{"compound": "AlGaS2Se", "space_group": "Cm, #8", "method": "PBEsol", "remark": "doubtful: it relaxed to a cell whose proportions differ from the given one's by over 8%", "volume of the unit cell [Å³]": 222.5, "number of formula units Z": 2, "volume per atom [Å³]": 22.25}